Calculated properties

r²SCAN+rVV10 run on Pd-terminated PdCoO2(0001) (delafossite type) with a cobalt(0001) overlayer finished: work of separation = 4.56 J/m², work of adhesion (at most twice the metal's surface energy) = 4.56 J/m², contact angle = 38 degrees, spacing = 2.16 Å
HSE06 run on Ba3SrBe2O6 (space group P-3m1) finished: calculated band gap = 3.68 eV
r2SCAN run on MnCoP2 (space group Pmn21, no. 31) finished: states at the Fermi level per eV per atom of its element (Mn 3d) = 1.29, states at the Fermi level per eV per atom of its element (Co 3d) = 0.72, states at the Fermi level per eV per atom of its element (P 3p) = 0.12
r²SCAN+D3(BJ) run on CsAlTe2 (space group C2/c, no. 15) finished: electron effective mass = 0.71 electron masses
r²SCAN+U run on CrV2O5 (space group Cc, no. 9) finished: largest atomic moment = 2.43 μB, magnetisation = 0.86 T, lead of parallel spins over the best other order = 5 meV per magnetic atom
r2SCAN run on Mg2GeSiSb4 (space group I-4, no. 82) (remark: without LO-TO splitting) finished: highest zone-center phonon = 331 cm⁻¹
HSE06 run on Nd(OH)2F (space group P21/m, no. 11) (remark: 4f levels left out) finished: calculated least direct gap = 6.39 eV
LDA run on Ba3V2O8 (space group R-3m, no. 166), point defect Ti_V, 1/4 substitution (remark: doubtful: it includes the strain energy of another functional's geometry) finished: substitution energy = 1.74 eV